[DFT-r2SCAN] Sc4RhCu2In [R-3m]: unit-cell volume (hexagonal axes, 24 atoms) = 440.2 Å³
[DFT-r2SCAN] monoclinic HfFeP6 [C2/m]: unit-cell volume (32 atoms) = 550.4 Å³